Calculated properties

1. tetragonal gallium monophosphide (P42/mnm): TASK computed offset of the lowest direct gap above the band gap from the TASK meta-GGA 0.19 eV